First-principles data

monoclinic Sr2Ge2S5 in P2_1/c | DFT-r2SCAN | splitting of the top two valence bands 0.00 eV
triclinic C14H17ClN2OS2 in P-1 | r2SCAN+rVV10 | splitting of the top two valence bands 0.19 eV
KLiBaF4 in Cmcm | DFT-r2SCAN | splitting of the top two valence bands 0.03 eV
tetragonal rubidium tetrachloroplatinate (Rb2PtCl4) in P4/mmm | r2SCAN+rVV10 | splitting of the top two valence bands 0.00 eV
Rb3NaZn2F8 in P-3m1 | DFT-r2SCAN | splitting of the top two valence bands 0.00 eV
monoclinic ZrNa2S3 in C2/m | DFT-r2SCAN | splitting of the top two valence bands 0.00 eV
C6H16Br2GeP2 in C2/c | r2SCAN+rVV10 | splitting of the top two valence bands 0.00 eV
K2Au(IO3)5 in Cmc21 | DFT-r2SCAN | splitting of the top two valence bands 0.00 eV
KBa2Nb3O10 in P4/mmm | DFT-r2SCAN | splitting of the top two valence bands 0.00 eV
orthorhombic SnGa4Te7 in Pmn2_1 | r2SCAN+rVV10 | splitting of the top two valence bands 0.00 eV
monoclinic SnGa2BaSe6 in C2/c | r2SCAN+rVV10 | splitting of the top two valence bands 0.00 eV
orthorhombic ordered Cs0.75Na0.25Ge in Cmcm | DFT-r2SCAN | splitting of the top two valence bands 0.00 eV
CeHf3O8 in P1 | DFT-r2SCAN | splitting of the top two valence bands 0.10 eV
BaSr3Pb2 in Pmc21 | DFT-r2SCAN | splitting of the top two valence bands 0.01 eV
rhombohedral SrBaTeSe in R3m | r2SCAN+rVV10 | splitting of the top two valence bands 0.00 eV
NASICON-type NaHf2As3O12 | DFT-r2SCAN | splitting of the top two valence bands 0.00 eV
orthorhombic TlCs3Te4 in Immm | r2SCAN+rVV10 | splitting of the top two valence bands 0.15 eV
monoclinic CsSbS6 in P2_1/c | r2SCAN+rVV10 | splitting of the top two valence bands 0.00 eV
tetragonal AuKH3 in I4/mmm | DFT-r2SCAN | splitting of the top two valence bands 1.21 eV
tetragonal CdSrF4 in I4_1/a | DFT-r2SCAN | splitting of the top two valence bands 0.00 eV
triclinic C10H8FNO2S in P-1 | r2SCAN+rVV10 | splitting of the top two valence bands 0.06 eV
tetragonal ThCs2BrCl5 in I4mm | r2SCAN+rVV10 | splitting of the top two valence bands 0.00 eV
trigonal MoW3Se6S2 in P3m1 | r2SCAN+rVV10 | splitting of the top two valence bands 0.06 eV
monoclinic SnCaBa2Se4 in P2/m | r2SCAN+rVV10 | splitting of the top two valence bands 1.02 eV
trigonal MoScAcO6 in P312 | DFT-r2SCAN | splitting of the top two valence bands 0.30 eV
Rb4TlLa3S8 in R-3m | r2SCAN+rVV10 | splitting of the top two valence bands 0.00 eV
TmPaN2Se in I4mm | DFT-r2SCAN | splitting of the top two valence bands 0.00 eV
triclinic C12H4F4I2N2 in P-1 | r2SCAN+rVV10 | splitting of the top two valence bands 0.05 eV
monoclinic GaTl2NaI4 in P2/m | r2SCAN+rVV10 | splitting of the top two valence bands 1.47 eV
triclinic C20H18N8NiS4 in P-1 | r2SCAN+rVV10 | splitting of the top two valence bands 0.80 eV
triclinic AsCl11 in P-1 | r2SCAN+rVV10 | splitting of the top two valence bands 0.08 eV
Cs2Mg3GeAs4 in C222 | r2SCAN+rVV10 | splitting of the top two valence bands 0.00 eV